First-principles data

r2SCAN gives Ca2RhO4 in Cmce a least plasma energy over polarisations of 0.25 eV, a ratio of the second-greatest to the greatest of the three principal plasma energies of 1, a share of sunlight that a flat surface absorbs of 72 %, a transmittance of daylight through a film 10 nm thick of 54 %, a plasmonic quality −ε1/ε2 at 633 nm of 0.00 and a reflectance at 633 nm of 25 %.
r2SCAN gives Sr3FeWMoO9 in P4mm (wavelength: 555, thickness: 200) a least plasma energy over polarisations of 0.00 eV, a ratio of the second-greatest to the greatest of the three principal plasma energies of 1, a width of the clear window above the lowest plasmon of 0.00 eV, a reflectance at 555 nm of 13 %, a plasmonic quality −ε1/ε2 at 555 nm of 0.00 and a lightness L* of 44.
r2SCAN gives CaZr2N3 in P-3m1 a least plasma energy over polarisations of 2.79 eV, a ratio of the second-greatest to the greatest of the three principal plasma energies of 1, a share of sunlight that a flat surface absorbs of 54 %, a transmittance of daylight through a film 10 nm thick of 84 %, a plasmonic quality −ε1/ε2 at 633 nm of 0.00 and a reflectance at 633 nm of 18 %.
r2SCAN gives Ca11Bi2O11 in I4/mmm a least plasma energy over polarisations of 0.07 eV, a ratio of the second-greatest to the greatest of the three principal plasma energies of 1, a share of sunlight that a flat surface absorbs of 41 %, a transmittance of daylight through a film 10 nm thick of 97 %, a plasmonic quality −ε1/ε2 at 633 nm of 0.52 and a reflectance at 633 nm of 67 %.
r2SCAN+rVV10 gives Y4ZrN5 in I4/m a least plasma energy over polarisations of 3.96 eV, a ratio of the second-greatest to the greatest of the three principal plasma energies of 0.93, a share of sunlight that a flat surface absorbs of 57 %, a transmittance of daylight through a film 10 nm thick of 88 %, a plasmonic quality −ε1/ε2 at 1064 nm of 3.86 and a reflectance at 1064 nm of 85 %.
r2SCAN predicts that Cu2MnAlSe4 in I-4 has a least plasma energy over polarisations of 2.10 eV, a ratio of the second-greatest to the greatest of the three principal plasma energies of 1, a share of sunlight that a flat surface absorbs of 73 %, a transmittance of daylight through a film 10 nm thick of 85 %, a plasmonic quality −ε1/ε2 at 633 nm of 0.00 and a reflectance at 633 nm of 15 %.
r2SCAN gives MgReC2 in P6_3/mmc (wavelength: 633, thickness: 10) a least plasma energy over polarisations of 3.58 eV, a ratio of the second-greatest to the greatest of the three principal plasma energies of 1, a width of the clear window above the lowest plasmon of 0.00 eV, a reflectance at 633 nm of 28 %, a plasmonic quality −ε1/ε2 at 633 nm of 0.00 and a lightness L* of 61.